First-principles data

compound; space group; functional; result
WN; P63mc; PET-OMat-S (machine-learned potential); "volume of the conventional unit cell 47.79 Å³; number of formula units Z 2"
Eu2Pt5Pd2In16; Cmmm; PBE+U; unit cell volume (50 atoms) 1148 Å³